Simulation summary

ordered KLiS$_{0.5}$Se$_{0.5}$ (P4mm, No. 99); PBEsol; computed smallest direct gap: 2.858 eV
CdI2-type silicon(IV) sulfide (P$\bar{3}$m1, No. 164), +6.75% shear deformation between [0001] and [11$\bar{2}$0]; r2SCAN; computed smallest direct gap: 2.244 eV
BaCaOTe (P63mc); HSE06; computed smallest direct gap: 3.090 eV; hole mass (harmonic mean over directions): 0.821 m_e; shear modulus (Hill average): 15.63 GPa; Young's modulus (Hill average): 41.29 GPa; elastic constant C11: 52.76 GPa; elastic constant C12: 29.89 GPa
Cu2CdSnTe4 (I-42m), +1.6% uniaxial strain along [001]; r2SCAN (remark: doubtful: the gap is so narrow that the bands may be crossed or inverted); computed smallest direct gap: 0.121 eV